First-principles data

Ca4Ni2RhC5 [C2/m, monoclinic]; r2SCAN; plasma frequency ω_p: 1.77 eV; RMS Fermi velocity: 2.95 ×10⁵ m/s; ρλ: 57.6 ×10⁻¹⁶ Ω m²; minimum unscreened plasma frequency: 0.40 eV; max. plasma freq.: 2.82 eV; ρλ product along the best axis: 26.7 ×10⁻¹⁶ Ω m²